Computed values

B2AsSb in R3m, #160 | PBEsol | conventional cell volume (hexagonal axes, 12 atoms) 189.5 Å³ | volume per atom 15.79 Å³
BaAg2 in Imma | PBEsol | unit cell volume 320.6 Å³ | number of formula units Z 4 | volume per atom 26.72 Å³
CdCN2 in R-3m | PBEsol | conventional cell volume (hexagonal axes) 157.3 Å³ | number of formula units Z 3
NbNi in P4/nmm, #129 | HSE06 | unit cell volume 57.06 Å³ | number of atoms in the cell 4
NbSe2I2 in C2/m, #12 | r²SCAN+rVV10 | conventional cell volume 609.0 Å³ | number of formula units Z 4
ZnBeTe2 in I-42d, #122 | r²SCAN+rVV10 | cell volume V (Z = 4) 401.3 Å³
Be3Hg2SSe4 in R3m, #160 | HSE06 | conventional cell volume (hexagonal axes) 627.1 Å³ | number of atoms in the cell 30
natrotantite (Na2Ta4O11) | r²SCAN+U | unit-cell volume (hexagonal axes, 102 atoms) 1226 Å³
Pb2As2STe4 in R3m | rVV10 | conventional cell volume (hexagonal axes, Z = 3) 843.0 Å³
Ga3S4 in P-3m1, #164 | r²SCAN | unit cell volume 149.0 Å³ | number of formula units Z 1
NbMoN in P3m1, #156 | TPSS | unit-cell volume 39.33 Å³ | number of formula units Z 1 | volume per atom 13.11 Å³
hexagonal Li3P in P6_3/mmc, #194 | PET-OMat-S (machine-learned potential) | volume of the conventional unit cell (Z = 2) 116.9 Å³
Cu2ZnGa2Se2S3 in Cm, #8 | PBEsol | volume of the conventional unit cell 394.5 Å³ | number of formula units Z 2
CeOs2B2 in Fddd, #70 | r²SCAN+rVV10 | cell volume V 591.6 Å³ | number of formula units Z 8
ordered GeSe0.875Te0.125 in C2/m, #12 | PBEsol | volume of the conventional unit cell (32 atoms) 702.4 Å³
inverse Heusler Fe2CoSi | r²SCAN | conventional cell volume 172.4 Å³ | number of formula units Z 4 | volume per atom 10.78 Å³
Ba16Al7TiSnSb7S40 in Cm, #8 | HSEsol | unit cell volume 3804 Å³ | number of atoms in the cell 144
double perovskite Ba2ErNbO6 | r²SCAN | unit cell volume (40 atoms) 598.0 Å³
ZrNH in F-43m, #216 | PBEsol | volume of the unit cell 122.4 Å³ | number of formula units Z 4 | volume per atom 10.20 Å³
BaKNiF6 in P312, #149 | MACE-MPA-0 (machine-learned potential) | cell volume V (9 atoms) 168.1 Å³
Cd3HgSe4 in Cm, #8 | HSE06 | conventional cell volume 465.8 Å³ | number of formula units Z 2
LuPdPb in P-62m, #189 | HSE06 | unit cell volume 197.7 Å³ | number of atoms in the cell 9
RaSrBr4 in R-3m, #166 | r²SCAN+D4 | unit cell volume (hexagonal axes, 18 atoms) 666.4 Å³
Pd2SiO4 in Fd-3m, #227 | PBEsol | unit cell volume (Z = 8) 608.3 Å³ | volume per atom 10.86 Å³